Simulation summary

Ta2Ru3Sn2 (No. 160) | DFT (r2SCAN) | average energy of the polar longitudinal-optic modes: 31 meV